BrCs$_3$F$_2$ (#164) by r2SCAN => cell volume V 197.5 Å³, number of atoms in the cell 6
Gd2VC4 (Ibam) by PBE+U => unit-cell volume 393.7 Å³, number of atoms in the cell 28
C$_3$H$_9$ClSn (#11) by r2SCAN+D3(BJ) => unit cell volume 323.7 Å³, number of formula units Z 2
S$_3$SeZn$_4$ (#115) by PET-OMAD-S (machine-learned potential) => cell volume V 159.7 Å³, number of formula units Z 1
CoFeSi$_2$Sr (#119) by PET-OMat-S (machine-learned potential) => cell volume V (Z = 2) 169.1 Å³
MoNTi (#156) by r2SCAN => unit cell volume 36.44 Å³, number of atoms in the cell 3
AuPt (#123) by PBEsol => cell volume 31.89 Å³, number of formula units Z 1
tantalum phosphide (#189) by r2SCAN+SOC => conventional cell volume (Z = 3) 107.1 Å³
magnesium silver antimonide (#216) by r2SCAN-L => cell volume V (Z = 4) 278.5 Å³
lead indium niobate (#123) by MACE-MPA-0 (machine-learned potential) => unit cell volume 144.1 Å³, number of atoms in the cell 10
Ba$_2$O$_6$PbZr (#225) by PBEsol => volume of the conventional unit cell (40 atoms) 604.8 Å³, volume per atom 15.12 Å³
Ba$_2$O$_9$Sc$_4$Sr (#166) by HSE06 => unit cell volume (hexagonal axes) 678.2 Å³, number of atoms in the cell 48
HfHg$_2$Se$_4$ (#82) by PET-OMAD-S (machine-learned potential) => unit cell volume 392.0 Å³, number of atoms in the cell 14
Fe3CoPdNi3 (Pmm2) by PET-OMat-S (machine-learned potential) => volume of the conventional unit cell (Z = 1) 93.62 Å³
SSeTa$_4$ (#99) by optB88-vdW => volume of the conventional unit cell 110.3 Å³, number of formula units Z 1
potassium hexafluorostannate (#164) by r2SCAN => cell volume 137.2 Å³, number of formula units Z 1
AsCsMg (#129) by r2SCAN => volume of the unit cell (Z = 2) 186.6 Å³, volume per atom 31.10 Å³
TiSnS4 (Imma) by LDA => cell volume 498.5 Å³, number of formula units Z 4
CaGaPd (#14) by r2SCAN => cell volume 248.5 Å³, number of atoms in the cell 12, volume per atom 20.71 Å³
HfTa2Si6 (C222) by PBEsol => unit cell volume 266.5 Å³, number of atoms in the cell 18
Al$_3$Co$_{14}$Pr$_2$ (#166) by r2SCAN => volume of the unit cell (hexagonal axes, 57 atoms) 771.2 Å³, volume per atom 13.53 Å³
CeNi$_3$Zn$_2$ (#191) by r2SCAN => unit-cell volume 89.28 Å³, number of atoms in the cell 6
Cr$_2$NaO$_8$Pa (#119) by r2SCAN => unit-cell volume 313.9 Å³, number of atoms in the cell 24
Ag$_4$La$_3$LuO$_4$ (#107) by SevenNet-l3i5 (machine-learned potential) => unit cell volume 515.2 Å³, number of atoms in the cell 24